Formula & Symmetry & Case & Functional & Remark & Result \\
\hline
CH4O7P2Pu & P-1 & - & r2SCAN+rVV10 & - & magnetic polarization J 0.29 T \\
calcium zirconium borate (CaZr(BO3)2) & R-3 & - & r2SCAN & - & Frohlich constant for electrons 4.44; polaron binding energy E_pol (electron) 349 meV; m*_pol (electron) 6.5 m0; hole Fröhlich coupling constant 4.63; binding energy of the hole polaron 362 meV; polaron-renormalised hole mass 8.5 m0 \\
CrGaMn & I4mm & - & r2SCAN & - & ratio of absorption cross-section to particle volume for a small sphere suspended in water at wavelengths of 400 to 700 nm 14 μm²/μm³; ratio of absorption cross-section to particle volume for a small sphere suspended in water at wavelengths of 700 to 1350 nm 4.6 μm²/μm³ \\
BaCm2O4 & Pnma & - & r2SCAN & - & electron occupation of the 2p subshell per oxygen atom 4.9; centroid of the occupied O 2p PDOS (E_VBM = 0) -2.62 eV \\
Cs3Sr2PaS6 & C2/m & - & r2SCAN+rVV10 & - & mean atoms-in-molecules (AIM) basin volume for Cs 37.3 Å^3; mean atoms-in-molecules (AIM) basin volume for Sr 19.3 Å^3; mean atoms-in-molecules (AIM) basin volume for Pa 18.9 Å^3; mean atoms-in-molecules (AIM) basin volume for S 34.6 Å^3 \\
CuO2Rh & P63/mmc & - & r2SCAN with spin–orbit coupling & - & SOC-induced valence-band spin splitting 0.00 meV; valence-band spin-splitting coefficient α 0.00 eV Å; spin splitting ΔCB 0.00 meV; conduction band spin splitting parameter αc 0.00 eV Å \\
BaSeTe & Imm2 & - & HSE06 with spin–orbit coupling & - & Seebeck coefficient at zero doping and T = 300 K 5 uV/K; Seebeck coefficient at zero doping and T = 600 K -8 uV/K; Seebeck coefficient at zero doping and T = 900 K -13 uV/K \\
BaLa4O13Si3 & P63 & - & r2SCAN & - & elastic constant C11 193 GPa; elastic constant C12 85.7 GPa; elastic constant C13 82.1 GPa; elastic constant C33 206 GPa; elastic constant C44 50.6 GPa \\
PtTa2 & I4/mmm & - & N12 & - & volume per atom 16.6 Å3/atom \\
GeO6TaY & P-31c & - & HSE06 & - & a 5.090 angstrom; c 9.721 angstrom; density 6.676 g/cm3; average nearest-neighbor distance ⟨dNN⟩ 1.952 angstrom \\
Cu4Ga3Sr2Zn & P-4m2 & - & r2SCAN & - & ρλ product along the least favorable axis 18.8 ×10⁻¹⁶ Ω m² \\
SrPb & Cmcm & - & the RPA on formation and cohesion (on r2SCAN's orbitals) & - & formation energy E_f at the RPA level -0.62 eV per atom; RPA cohesive energy 2.89 eV per atom \\
Cs2Ni3Se4 & Fmmm & - & r2SCAN+rVV10 & - & nearest-neighbour Ni–Se distance 2.32 angstrom; nearest-neighbour Cs–Se distance 3.58 angstrom \\
C10H16O10Zn & P-1 & holes & r2SCAN with spin–orbit coupling & The holes are so heavy that they may hop rather than move in bands, which the calculation assumes & (PF/τ)_max (300 K) 4.4 ×10¹⁰ W/(m K² s); (PF/τ)_max (600 K) 5.2 ×10¹⁰ W/(m K² s); (PF/τ)_max (900 K) 4.5 ×10¹⁰ W/(m K² s) \\
magnesium ditantalate (MgTa2O6) & Pmn21 & - & r2SCAN & - & largest longitudinal piezoelectric stress constant 3.37 C/m²; longitudinal piezoelectric d constant maximised over direction 17.9 pC/N; maximum shear piezoelectric charge constant 45.7 pC/N; hydrostatic piezoelectric strain coefficient (magnitude) 0.0 pC/N; maximum longitudinal g coefficient 32.8 mV m/N; maximum k_t² 8.3 % \\
CoLa4Te2 & I4/mmm & (100) surface, 4.8 Å slab & r2SCAN+rVV10 & - & average DOS within approximately ±0.2 eV of the Fermi level 1.146 states/eV per atom \\
rhombohedral barium metatitanate & - & Ni interstitial & HSE06 & further charges may be stable & PL band width W(300 K) for hole capture by the +1 state 0.80 eV \\
LiReO2F4 & P-421m & holes & HSE06 with spin–orbit coupling & The holes are so heavy that they may hop rather than move in bands, which the calculation assumes & thermopower at 600 K for a doping level of 1e+18 cm⁻³ 858 uV/K; thermopower at 600 K for a doping level of 1e+19 cm⁻³ 659 uV/K; thermopower at 600 K for a doping level of 1e+20 cm⁻³ 460 uV/K; thermopower at 600 K for a doping level of 1e+21 cm⁻³ 258 uV/K \\
nickel(II) bis(hydrogencyanamide) (NiC2N4H2) & Pnnm & - & r2SCAN & - & magnetic moment 0.22 Bohr magnetons per atom \\
HfNa3Np3S8 & R-3m & - & r2SCAN & - & theoretical smallest direct gap 0.37 eV \\
dolomite CaMg(CO3)2 & R-3 & interstitial Mg & r2SCAN with HSE06 band edges & further charges may be stable & 300 K emission peak width (FWHM) for capture of a CBM electron by the +2 charge state 0.99 eV \\
D022 Ni3V & - & uniaxially strained by +1.6% along [001], zero transverse strain & BLYP & - & theoretical band-gap energy 0.00 eV \\
ordered Mg0.75Zn0.25O & Pmmm & O vacancy, 2s (0.5, 0, 0.24), growth limit minimizing the defect's ΔHf & r2SCAN with HSE06 band edges & further charges may be stable & formation energy (EF = Eg/2) 2.38 eV \\
Ba2In2Sr3 & C2/m & - & r2SCAN & - & compression modulus 16 GPa \\
AuMg3Pd2Sc3 & P-62m & - & r2SCAN & - & Sc 3d PDOS at EF (states/eV/Sc atom) 1.46; Pd 4d PDOS at EF (states/eV/Pd atom) 0.13; Au 5d PDOS at EF (states/eV/Au atom) 0.068 \\
L12 GeNi3 & Pm-3m & uniaxially strained by +1.6% along [111], zero transverse strain & LDA & - & lowest zone-center optical phonon frequency (negative if imaginary) 160.9 cm^-1 \\
Al2MnTe4 & I-42m & - & r2SCAN+rVV10 & without LO-TO splitting & maximum zone-center phonon frequency (no LO-TO splitting) 355 cm^-1 \\
MgBr2/antimonene heterobilayer & - & - & r2SCAN+rVV10 & - & interfacial binding energy (Eb) 9.07 meV/Å^2; interlayer distance 3.83 angstrom; interfacial dipole -0.123 eV \\
AgMnSe4U & Imma & - & r2SCAN & - & E_f -0.97 eV per atom \\
ordered Sn0.25Ge0.75S & Pm & T = 600 K & r2SCAN+rVV10 & - & wavenumber below which modes carry 50% of the heat in a polycrystal with 100 nm grains 60 cm^-1; wavenumber below which modes carry 90% of the heat in a polycrystal with 100 nm grains 125 cm^-1 \\
SrTe(100) [Fm-3m] covered by K2SnCl6(100) [Fm-3m] & - & - & r2SCAN+rVV10 & - & ideal work of separation 0.251 J m⁻²; shortest distance across the interface 3.14 angstrom; interfacial dipole -1.34 eV \\
KPuS3Zn & Cmcm & - & HSE06 & - & theoretical band-gap energy 2.23 eV \\